Computed values

- BaAu6Ga2Ge2 (P-1): r²SCAN interband part of Im ε(ω) at a photon energy of 3 eV 11, interband part of Im ε(ω) at a photon energy of 5 eV 4.8
- Sr2Pt4AgGa3 (P-4m2): r²SCAN interband part of Im ε(ω) at a photon energy of 3 eV 9.4, interband part of Im ε(ω) at a photon energy of 5 eV 4.5
- Y<sub>6</sub>NiSe<sub>5</sub> (C2/m): r²SCAN interband part of Im ε(ω) at a photon energy of 3 eV 5.0, interband part of Im ε(ω) at a photon energy of 5 eV 7.0
- Ti<sub>3</sub>BTe (P2<sub>1</sub>/m): r²SCAN interband part of Im ε(ω) at a photon energy of 0.5 eV 61, interband part of Im ε(ω) at a photon energy of 0.75 eV 39, interband part of Im ε(ω) at a photon energy of 1 eV 28, interband part of Im ε(ω) at a photon energy of 1.25 eV 25, interband part of Im ε(ω) at a photon energy of 1.5 eV 24, interband part of Im ε(ω) at a photon energy of 2 eV 19
- BaMgPdAg (R3m): r²SCAN interband part of Im ε(ω) at a photon energy of 0.5 eV 58, interband part of Im ε(ω) at a photon energy of 0.75 eV 49, interband part of Im ε(ω) at a photon energy of 1 eV 30, interband part of Im ε(ω) at a photon energy of 1.25 eV 17, interband part of Im ε(ω) at a photon energy of 1.5 eV 12, interband part of Im ε(ω) at a photon energy of 2 eV 6.4
- Zr<sub>5</sub>Si<sub>2</sub>Te (I4/mcm): r²SCAN interband part of Im ε(ω) at a photon energy of 0.5 eV 47, interband part of Im ε(ω) at a photon energy of 0.75 eV 38, interband part of Im ε(ω) at a photon energy of 1 eV 31, interband part of Im ε(ω) at a photon energy of 1.25 eV 26, interband part of Im ε(ω) at a photon energy of 1.5 eV 22, interband part of Im ε(ω) at a photon energy of 2 eV 18
- Ti<sub>4</sub>MoC<sub>4</sub>N (R-3m): r²SCAN interband part of Im ε(ω) at a photon energy of 0.5 eV 72, interband part of Im ε(ω) at a photon energy of 0.75 eV 48, interband part of Im ε(ω) at a photon energy of 1 eV 25, interband part of Im ε(ω) at a photon energy of 1.25 eV 16, interband part of Im ε(ω) at a photon energy of 1.5 eV 10, interband part of Im ε(ω) at a photon energy of 2 eV 10
- Ca<sub>2</sub>BiO<sub>4</sub> (Pbam): r²SCAN interband part of Im ε(ω) at a photon energy of 3 eV 3.3, interband part of Im ε(ω) at a photon energy of 5 eV 3.0